First-principles data

NaZnNi2O4 (C2/m, #12)
functional: r2SCAN, harmonic
first phonon band gap edge ratio from r2SCAN (upper/lower, 1 when there is no gap): 1
vibrational zero-point energy at the r²SCAN level: 60.8 meV atom⁻¹
lattice vibrational entropy (r2SCAN, T = 298 K): 152.8 J/(mol K)

Cs2ThBr6 (Fm-3m, #225)
functional: r2SCAN+rVV10, harmonic
first phonon band gap edge ratio from r2SCAN (upper/lower, 1 when there is no gap): 1.15
vibrational zero-point energy at the r²SCAN level: 15.1 meV atom⁻¹
lattice vibrational entropy (r2SCAN, T = 298 K): 487.8 J/(mol K)
C_V(298 K) from r2SCAN harmonic phonons: 220.5 J/(mol K)

YbHgSn (P6_3mc, #186), element: Hg
functional: r2SCAN, harmonic
first phonon band gap edge ratio from r2SCAN (upper/lower, 1 when there is no gap): 1.11
vibrational zero-point energy at the r²SCAN level: 15.7 meV atom⁻¹
lattice vibrational entropy (r2SCAN, T = 298 K): 151.5 J/(mol K)
average vibrational frequency of Hg (r2SCAN): 70 cm-1
mercury mean force constant ⟨F⟩ calculated with r2SCAN: 73 N/m
1D u_rms(Hg) at 0 K (r2SCAN): 0.0396 Å

RaCO3 (P6_3mc, #186)
functional: r2SCAN, harmonic
first phonon band gap edge ratio from r2SCAN (upper/lower, 1 when there is no gap): 1.08
vibrational zero-point energy at the r²SCAN level: 92.2 meV atom⁻¹
lattice vibrational entropy (r2SCAN, T = 298 K): 119.0 J/(mol K)
C_V(298 K) from r2SCAN harmonic phonons: 83.0 J/(mol K)

CaNiH3 (Pm-3m), element: Ni
functional: r2SCAN, harmonic
first phonon band gap edge ratio from r2SCAN (upper/lower, 1 when there is no gap): 2.69
vibrational zero-point energy at the r²SCAN level: 120.7 meV atom⁻¹
lattice vibrational entropy (r2SCAN, T = 298 K): 64.5 J/(mol K)
average vibrational frequency of Ni (r2SCAN): 169 cm-1
nickel mean force constant ⟨F⟩ calculated with r2SCAN: 118 N/m
1D u_rms(Ni) at 0 K (r2SCAN): 0.0433 Å

ThAu2Al2 (I4/mmm), element: Au
functional: r2SCAN, harmonic
first phonon band gap edge ratio from r2SCAN (upper/lower, 1 when there is no gap): 1.16
vibrational zero-point energy at the r²SCAN level: 29.3 meV atom⁻¹
lattice vibrational entropy (r2SCAN, T = 298 K): 191.5 J/(mol K)
average vibrational frequency of Au (r2SCAN): 92 cm-1
gold mean force constant ⟨F⟩ calculated with r2SCAN: 129 N/m
1D u_rms(Au) at 0 K (r2SCAN): 0.0338 Å

Cs2SrBr2Cl2 (I4/mmm, #139)
functional: r2SCAN+rVV10, harmonic
first phonon band gap edge ratio from r2SCAN (upper/lower, 1 when there is no gap): 1.36
vibrational zero-point energy at the r²SCAN level: 16.1 meV atom⁻¹
lattice vibrational entropy (r2SCAN, T = 298 K): 376.6 J/(mol K)

Ni2Si (P-62m, #189)
functional: r2SCAN, harmonic
first phonon band gap edge ratio from r2SCAN (upper/lower, 1 when there is no gap): 1.06
vibrational zero-point energy at the r²SCAN level: 45.1 meV atom⁻¹
lattice vibrational entropy (r2SCAN, T = 298 K): 75.0 J/(mol K)

PaTaO5 (C2/c, #15)
functional: r2SCAN+rVV10, harmonic
first phonon band gap edge ratio from r2SCAN (upper/lower, 1 when there is no gap): 1
vibrational zero-point energy at the r²SCAN level: 61.1 meV atom⁻¹
lattice vibrational entropy (r2SCAN, T = 298 K): 156.1 J/(mol K)
C_V(298 K) from r2SCAN harmonic phonons: 138.6 J/(mol K)

SiH4 (I-42m, #121)
functional: r2SCAN+D4, harmonic
first phonon band gap edge ratio from r2SCAN (upper/lower, 1 when there is no gap): 1.33
vibrational zero-point energy at the r²SCAN level: 178.1 meV atom⁻¹
lattice vibrational entropy (r2SCAN, T = 298 K): 85.0 J/(mol K)
C_V(298 K) from r2SCAN harmonic phonons: 58.0 J/(mol K)

half-Heusler TiIrSb, element: Sb
functional: r2SCAN, harmonic
first phonon band gap edge ratio from r2SCAN (upper/lower, 1 when there is no gap): 1.11
vibrational zero-point energy at the r²SCAN level: 33.7 meV atom⁻¹
lattice vibrational entropy (r2SCAN, T = 298 K): 93.9 J/(mol K)
average vibrational frequency of Sb (r2SCAN): 166 cm-1
antimony mean force constant ⟨F⟩ calculated with r2SCAN: 217 N/m
1D u_rms(Sb) at 0 K (r2SCAN): 0.0312 Å

BaRh2Sb2 (I4/mmm, #139), element: Sb
functional: r2SCAN+rVV10, harmonic
first phonon band gap edge ratio from r2SCAN (upper/lower, 1 when there is no gap): 1
vibrational zero-point energy at the r²SCAN level: 24.3 meV atom⁻¹
lattice vibrational entropy (r2SCAN, T = 298 K): 203.0 J/(mol K)
average vibrational frequency of Sb (r2SCAN): 135 cm-1
antimony mean force constant ⟨F⟩ calculated with r2SCAN: 159 N/m
1D u_rms(Sb) at 0 K (r2SCAN): 0.0378 Å

Sm3SbO7 (Amm2, #38)
functional: r2SCAN, harmonic
first phonon band gap edge ratio from r2SCAN (upper/lower, 1 when there is no gap): 1.03
vibrational zero-point energy at the r²SCAN level: 60.6 meV atom⁻¹
lattice vibrational entropy (r2SCAN, T = 298 K): 244 J/(mol K)

LaNiH7 (P6_3/mmc, #194)
functional: r2SCAN, harmonic
first phonon band gap edge ratio from r2SCAN (upper/lower, 1 when there is no gap): 1.51
vibrational zero-point energy at the r²SCAN level: 159.2 meV atom⁻¹
lattice vibrational entropy (r2SCAN, T = 298 K): 102.6 J/(mol K)
C_V(298 K) from r2SCAN harmonic phonons: 99.0 J/(mol K)

Mg2H(BH4)3 (C2, #5)
functional: r2SCAN, harmonic
first phonon band gap edge ratio from r2SCAN (upper/lower, 1 when there is no gap): 1.39
vibrational zero-point energy at the r²SCAN level: 198.5 meV atom⁻¹
lattice vibrational entropy (r2SCAN, T = 298 K): 207 J/(mol K)
C_V(298 K) from r2SCAN harmonic phonons: 184 J/(mol K)

double perovskite Ba2YSbO6
functional: r2SCAN, harmonic
first phonon band gap edge ratio from r2SCAN (upper/lower, 1 when there is no gap): 1.13
vibrational zero-point energy at the r²SCAN level: 55.0 meV atom⁻¹
lattice vibrational entropy (r2SCAN, T = 298 K): 249 J/(mol K)